| Compound | Space group | Method | Remark | Result |
|---|---|---|---|---|
| NiAs-type nickel(II) telluride | No. 194 | SevenNet-l3i5 (machine-learned potential) | - | unit cell volume (Z = 2) 73.95 Å³ |
| Sn5C4O | No. 166 | DFT-r2SCAN | - | unit cell volume (hexagonal axes) 418.8 Å³; number of formula units Z 3 |
| Mg3CuO4 | No. 91 | r²SCAN+U+rVV10 | - | unit cell volume (Z = 4) 297.9 Å³ |
| Cd5TiK | No. 1 | DFT-r2SCAN | - | unit cell volume 1757 Å³; number of atoms in the cell 70 |
| Fe2CuAgO4 | No. 187 | DFT-r2SCAN | doubtful: it relaxed to a cell whose proportions differ from the given one's by over 8% | unit cell volume (8 atoms) 95.01 Å³; volume per atom 11.88 Å³ |
| HfGeO4 | Cmmm | PBE+U | - | unit cell volume (12 atoms) 135.9 Å³ |
| CrB-type tantalum monoboride | - | DFT-r2SCAN | - | unit cell volume 89.84 Å³; number of atoms in the cell 8; volume per atom 11.23 Å³ |
| MgHN | No. 40 | revTPSS | - | unit cell volume 115.8 Å³; number of formula units Z 4 |
| SnLiMg | No. 216 | AM05 | - | unit cell volume 259.8 Å³; number of atoms in the cell 12; volume per atom 21.65 Å³ |
| L12 Au3Ni | Pm-3m | DFT-PBEsol | - | unit cell volume 62.61 Å³; number of atoms in the cell 4 |
| Rb2SrTe2O6 | No. 166 | r²SCAN+rVV10 | - | unit cell volume (hexagonal axes) 664.0 Å³; number of atoms in the cell 33 |
| In6ScEr | No. 123 | r²SCAN+rVV10 | - | unit cell volume 183.9 Å³; number of formula units Z 1 |
| strontium pyrophosphate | No. 12 | BEEF-vdW | - | unit cell volume 336.8 Å³; number of formula units Z 2; volume per atom 15.31 Å³ |
| TiGa2MgO6 | No. 146 | DFT-r2SCAN | - | unit cell volume (hexagonal axes, Z = 3) 297.7 Å³ |
| Ti5Te8 | No. 12 | DFT-PBEsol | - | unit cell volume (Z = 2) 635.9 Å³ |
| Fe7P4 | No. 187 | DFT-r2SCAN | - | unit cell volume (Z = 1) 127.3 Å³ |
| In2Ag2Y | No. 139 | DFT-r2SCAN | - | unit cell volume (10 atoms) 229.5 Å³ |
| Ti8Ru3Pd | P4/mmm | DFT-r2SCAN | - | unit cell volume 184.1 Å³; number of formula units Z 1 |
| NaVO2 | R-3m | r²SCAN+U+rVV10 | - | unit cell volume (hexagonal axes, 12 atoms) 124.1 Å³ |
| WAc6O12 | No. 148 | DFT-r2SCAN | - | unit cell volume (hexagonal axes, 57 atoms) 1005 Å³ |
| barium monogermanide | No. 63 | DFT-r2SCAN | - | unit cell volume 268.1 Å³; number of formula units Z 4 |
| Mg3TaO4 | Cmmm | SevenNet-0 (machine-learned potential) | - | unit cell volume (Z = 2) 162.5 Å³; volume per atom 10.16 Å³ |
| TaTe2Br6 | No. 2 | r²SCAN+rVV10 | - | unit cell volume (18 atoms) 606.1 Å³ |
| InGaB2As4 | P1 | DFT-HSE06 | - | unit cell volume 150.9 Å³; number of atoms in the cell 8 |
| LaSr | No. 187 | DFT-r2SCAN | - | unit cell volume 90.21 Å³; number of formula units Z 1; volume per atom 45.11 Å³ |
| Tl2PbV3F12 | C2/m | r²SCAN+U | - | unit cell volume (36 atoms) 568.1 Å³ |
| CdZn5B2P2O14 | No. 1 | DFT-PBEsol | - | unit cell volume 270.6 Å³; number of atoms in the cell 24 |
| Ga2ZnIrSr | No. 123 | DFT-r2SCAN | - | unit cell volume 110.8 Å³; number of formula units Z 1 |
| CuN4O10 | No. 11 | r²SCAN+rVV10 | - | unit cell volume 344.7 Å³; number of atoms in the cell 30; volume per atom 11.49 Å³ |
| AlHf3C | No. 63 | DFT-r2SCAN | - | unit cell volume 345.8 Å³; number of atoms in the cell 20 |
| Sc2MgGeO6 | No. 146 | DFT-PBEsol | - | unit cell volume (hexagonal axes, 30 atoms) 317.2 Å³ |
| Pb3ScSe4 | No. 221 | PET-OMAD-S (machine-learned potential) | - | unit cell volume 211.3 Å³; number of formula units Z 1 |